Calculated properties

Ba4SrTe5 in I4/mmm; r²SCAN+rVV10; ΔE_hull: 11 meV per atom; cohesion energy: 4.42 eV per atom; crystallographic density Dx: 5.04 g/cm³; formation energy per atom including spin-orbit coupling: -2.081 eV per atom
Tl4Nb4O13 in Pmma, neutral O vacancy, O-rich; r²SCAN+rVV10; formation enthalpy: 1.65 eV
AlCr3Mn2Se8 in R-3m, rhombohedral; r2SCAN; modulus of elasticity in shear: 30.6 GPa; Young's modulus (Y): 80.6 GPa; transverse contraction ratio: 0.32; crystallographic density Dx: 5.06 g/cm³; bulk modulus under hydrostatic loading: 74.1 GPa; elastic anisotropy index Aᵁ: 0.46
FeTiZr in Imma, orthorhombic; r2SCAN; ωp: 2.80 eV; root-mean-square Fermi velocity: 3.21 ×10⁵ m/s; ρλ: 21.5 ×10⁻¹⁶ Ω m²; min. plasma freq.: 2.38 eV; maximum Drude plasma frequency: 3.27 eV; ρλ product along the best axis: 16.1 ×10⁻¹⁶ Ω m²
cubic CaS(100)/orthorhombic SrHfO3(010) heterointerface; r²SCAN+rVV10 with HSE06 band edges; VBO (CaS − SrHfO3): 1.87 eV; CBO (CaS − SrHfO3): -0.480 eV
BClK4N2 in Fdd2, orthorhombic; r2SCAN; net magnetization: 0.00 Bohr magnetons per atom
AgAl2BaMg in Imm2, orthorhombic; r2SCAN; volume magnetization μ0M: 0.028 T; spin polarisation P(EF): -4 %
AlB2-type PuB2 in P6/mmm; HSE06 (remark: not the ground state); calculated energy band gap: 0.00 eV
Li2S3Sn2 in R-3m, rhombohedral; HSE06; calculated smallest direct band-gap energy Eg,dir: 0.94 eV
Cl2F2V in P2/c, monoclinic; r²SCAN+U+rVV10; calculated energy band gap: 0.72 eV
GaSe(0001) (P-6m2)/orthorhombic La3TaO7(110) heterointerface; r²SCAN+rVV10 with HSE06 band edges; VBO (GaSe − La3TaO7): 0.386 eV; CBO (GaSe − La3TaO7): -2.76 eV
V2O3(SeO3)2 in P21/c, interstitial V; r²SCAN+rVV10 with HSE06 band edges (remark: further charges may be stable); ZPL for capture of a valence-band hole (initial charge state +2): 1.86 eV; reorganisation energy λ for hole capture by a centre of charge +2: 0.58 eV; avg. phonon energy (h⁺ capture at q = +2): 78 meV; lower bound to the Huang-Rhys S factor for hole capture at a centre in charge state +2: 7.4; classical barrier for nonradiative hole capture in charge state +2: 0.71 eV; luminescence peak if a centre of charge +2 captures a hole radiatively: 1.28 eV
AgMgF6 in P-1, at 300 K; r2SCAN; κL along a: 5.2 W/(m·K); κph ∥ b: 5.3 W/(m·K); κL along c: 6.8 W/(m·K)
AgAl2Au2Ca in P-3m1, trigonal; r2SCAN; reflectance (λ = 450 nm): 53 %; reflectance (λ = 550 nm): 64 %; reflectance (λ = 633 nm): 66 %; reflectance (λ = 650 nm): 66 %
KNbS2 in P63/mmc, hexagonal; r²SCAN+rVV10; formation energy from the elements: -1.43 eV per atom
NbTi2Zn in I4/mmm, tetragonal; RPA@r²SCAN; formation energy from the elements: -0.06 eV per atom
Sr2UN3 in Fddd; r2SCAN; ΔE_hull: 0.0 meV per atom; cohesion energy: 5.29 eV per atom; crystallographic density Dx: 7.46 g/cm³; formation energy per atom including spin-orbit coupling: -1.410 eV per atom
MgNi2Ge in Fm-3m; r2SCAN; crystallographic density Dx: 7.15 g/cm³; decomposition energy ΔEd (compound minus competing phases): 113 meV per atom; cohesion energy: 3.96 eV per atom; N(EF): 0.51 per eV per atom
rhombohedral FHoO, temperature: 300 K; r2SCAN; size of cubic forces relative to harmonic forces in per cent for classical thermal motion: 15; Γ_4ph as a percentage of Γ_total for heat-carrying phonons: 5; coherence contribution to lattice thermal conductivity in percent: 5
BMn in I41/amd, tetragonal; r2SCAN; ε_misfit on InP(001) (best match with symmetry retained): 0.3 %; minimum coincidence cell area A_min on InP(001) for misfit up to 2%: 17 Å²; misfit strain for the best simple symmetry-preserving match to InP(001): 0.3 %; misfit strain for the best simple lattice match to InP(001): 0.3 %
SrLa2SnO6 in R-3, -4.5% uniaxial strain along [11-20], other dimensions held; r2SCAN; low-frequency dielectric constant: 24.1
BaPb4Zr2Ti3O15 in Pm; r2SCAN; principal EFG component Vzz at the Ba site: 3.99 ×10²¹ V/m²; EFG asymmetry parameter η at the Ba site: 0.33; magnitude of e²qQ/h at the Ba site: 22.8 MHz; highest Ba NQR frequency: 11.6 MHz
film of cubic MgPd(100) on tetragonal ScPO4(110); r²SCAN+rVV10 (remark: this method failed a lab check: work of separation); ideal work of separation: 0.821 J/m²
CdMg2Se3 in C2/m, monoclinic; LMBJ; calculated minimum direct band gap: 1.795 eV
K2Mg2O6Te in C2/m, monoclinic; r2SCAN; effective hole mass parallel to b: 3.2 m_0; mh* (∥ a): 5.1 m_0; hole effective mass mh* normal to the (001) plane: 11 m_0
C16H39NaO6Si3 in R3, rhombohedral; r²SCAN+rVV10; principal EFG component Vzz at the Na site: 0.118 ×10²¹ V/m²; EFG asymmetry parameter η at the Na site: 0.00; magnitude of e²qQ/h at the Na site: 0.297 MHz; highest Na NQR frequency: 0.148 MHz; principal EFG component Vzz at the Si site: 5.51 ×10²¹ V/m²; EFG asymmetry parameter η at the Si site: 0.74
OZn, lithium–lithium complex (Li_{i}–Li_{Zn}); HSE06 (remark: Li_Zn probably holds its hole too weakly here); E_bind (positive = bound) for Li_{Zn} (q = -1) + Li_{i} (q = +1) → (Li_{Zn}–Li_{i}) (q = 0): 0.86 eV
film of W(110) (Im-3m) on cubic BP(110); r²SCAN+rVV10; d_min (film–substrate): 2.22 Å; interfacial dipole: -0.0893 eV
KSi in P-43n, cubic; r2SCAN; modulus of elasticity in shear: 9.7 GPa; Young's modulus (Y): 24.5 GPa; transverse contraction ratio: 0.27; crystallographic density Dx: 1.78 g/cm³; bulk modulus under hydrostatic loading: 17.8 GPa; elastic anisotropy index Aᵁ: 0.13
F7PSn in P1, triclinic; r²SCAN+rVV10 and r²SCAN; position of the strongest infrared absorption band: 772 cm^-1; intensity of the strongest IR band: 719 km/mol; total integrated IR intensity: 3666 km/mol; ωLO,max: 923 cm^-1
Sc4SnBiTe2 in P2/m, 119Sn Mössbauer spectrum; r²SCAN+rVV10; Sn isomer shift δ (vs. CaSnO3 or SnO2): 1.88 mm/s; tin quadrupole splitting Δ: 0.04 mm/s; principal EFG component Vzz at the Sn site: -0.49 ×10²¹ V/m²; EFG asymmetry parameter η at the Sn site: 0.36
Si with an a-GaNdO3 overlayer; r2SCAN (remark: a learned potential made the glass; this method failed its lab check); dielectric film density: 6.000 g/cm³; ε_inf (insulator): 3.758